First-principles data

Ba4Sr2Ca3 (space group C2/m, No. 12) / r2SCAN meta-GGA / magnetic moment 0.15 μB per formula unit
Ta10Au (space group I4/mmm, No. 139) / r2SCAN meta-GGA / magnetic moment 0.00 μB per formula unit
KCuScCl6 (space group C2, No. 5) / r²SCAN+rVV10 / net moment per formula unit 1.00 μB
LiSi2N3 (space group Cmc21, No. 36) / BEEF-vdW / net moment 0.00 μB per formula unit
Ba2ZnGeSi2 (space group Imm2, No. 44) / r²SCAN+rVV10 / total spin moment per formula unit 0.00 μB
Y2MnSbO7 (space group Imma, No. 74) / r2SCAN meta-GGA / total magnetic moment 0.00 μB/formula unit
SrMnAs2 (space group P4/nmm) / r2SCAN meta-GGA / net moment 0.00 μB/formula unit
SrGdAgSe2S (space group Cmcm) / r²SCAN+rVV10 / total spin moment 0.00 μB/formula unit
W2CuAl5 (space group P4/mmm) / r2SCAN meta-GGA / total spin moment 0.00 μB/formula unit
TiV2Al (space group F-43m, No. 216) / r2SCAN meta-GGA / magnetic moment 0.1 μB per formula unit
Cu4(SO4)Se (space group P-1) / r²SCAN+rVV10 / total magnetic moment 0.06 μB/formula unit
ZrSn2O6 (space group Pbcn) / r2SCAN meta-GGA / net magnetic moment per formula unit 0.00 μB
Ag4PbMg7Ga4Se16 (space group P-4, No. 81) / r2SCAN meta-GGA / net moment 0.00 μB per formula unit
Gd2CdS4 (space group Fd-3m) / r²SCAN+rVV10 / magnetic moment 0.00 μB per formula unit
GaAl4As5 (space group Cmc21, No. 36) / r²SCAN+rVV10 / magnetic moment 0.00 μB per formula unit
Ag2Si2O5 (space group Pbcm) / r2SCAN meta-GGA / magnetic moment 0.00 μB/formula unit
LiScTiO4 (space group P4122, No. 91) / r2SCAN meta-GGA / magnetic moment 0.00 μB/formula unit
Na3AlS3 (space group P21/c) / r²SCAN+rVV10 / magnetic moment 0.00 μB per formula unit
CaPdCu (space group Imma, No. 74) / r²SCAN+rVV10 / total spin moment 0.00 μB per formula unit
NiVO4 (space group C2/m, No. 12) / r²SCANh (remark: the magnetic order is undecided) / net moment 1.00 μB per formula unit
W4VN5 (space group I4/m, No. 87) / r2SCAN meta-GGA (remark: another spin order may be lower) / magnetic moment 2.37 μB/formula unit
Lu2ZrO5 (space group P-1, No. 2) / r2SCAN meta-GGA / total magnetic moment per formula unit 0.00 μB
Mg6Cr2RhV9O24 (space group P-1, No. 2) / r²SCAN+U / magnetic moment 12.00 μB/formula unit
Zn3TaN4 (space group Pmn21, No. 31) / r2SCAN meta-GGA / magnetic moment per formula unit 0.98 μB
YAlF6 (space group R-3, No. 148) / r2SCAN meta-GGA / magnetic moment per formula unit 0.00 μB
KZnScS3 (space group Cmcm, No. 63) / r²SCAN+rVV10 / net moment per formula unit 0.00 μB
MnFeNi6 (space group P4/mmm, No. 123) / GGA-PBEsol / total spin moment per formula unit 9.61 μB
CuVSSe (space group Pmm2, No. 25) / WC (remark: another spin order may be lower) / net moment 2.0 μB/formula unit
Co5Ni6Al (space group Immm) / HSE03 (remark: another spin order may be lower) / total magnetic moment 13.41 μB per formula unit
Ca2(CO3)F2 (space group Pbcn) / r2SCAN meta-GGA / net moment 0.00 μB/formula unit
Mn2Al3Ga3 (space group C222, No. 21) / HSE06 hybrid DFT (remark: another spin order may be lower) / total spin moment per formula unit 7.26 μB
Eu2Br5 (space group P21/m, No. 11) / r²SCAN+rVV10 (remark: the magnetic order is undecided) / net moment 13.00 μB/formula unit